Ca₂MgTcO₆ [P2₁/c, #14] was studied in r2SCAN, where its technetium site moment equals 0.55 Bohr magnetons.